Calculated properties

According to r2SCAN meta-GGA, La$_{3}$O$_{3}$S (No. 148) (300 K) has a cubic forces at classical thermal displacements percent of harmonic of 16, a four phonon percent of heat carrying phonons scattering of 3 and a tunnelling percent of conductivity of 3. According to r2SCAN meta-GGA, IrPTe (No. 198) (300 K) has a cubic forces at classical thermal displacements percent of harmonic of 10, a four phonon percent of heat carrying phonons scattering of 5 and a tunnelling percent of conductivity of 0.00. At the r2SCAN meta-GGA level, CaMg5Se6 (C2/m) (at 300 K) shows a cubic forces at classical thermal displacements percent of harmonic of 20 and a four phonon percent of heat carrying phonons scattering of 12. At the r2SCAN+rVV10 level, RbAgZrSeS$_{2}$ (No. 11) (300 K) shows a cubic forces at classical thermal displacements percent of harmonic of 20, a four phonon percent of heat carrying phonons scattering of 11 and a tunnelling percent of conductivity of 11. According to r2SCAN meta-GGA, Li4Ga3Si3O12Cl (P-43n) (at 300 K) has a cubic forces at classical thermal displacements percent of harmonic of 15, a four phonon percent of heat carrying phonons scattering of 7 and a tunnelling percent of conductivity of 7. At the r2SCAN meta-GGA level, BaMnPF (No. 129) (300 K) shows a cubic forces at classical thermal displacements percent of harmonic of 20, a four phonon percent of heat carrying phonons scattering of 6 and a tunnelling percent of conductivity of 1. According to r2SCAN meta-GGA, Tb$_{2}$OSeF$_{2}$ (No. 176) (300 K) has a cubic forces at classical thermal displacements percent of harmonic of 16, a four phonon percent of heat carrying phonons scattering of 5 and a tunnelling percent of conductivity of 11. At the r2SCAN meta-GGA level, Ba2AuScO6 (Fm-3m) (at 600 K) shows a cubic forces at classical thermal displacements percent of harmonic of 22, a four phonon percent of heat carrying phonons scattering of 12 and a tunnelling percent of conductivity of 10.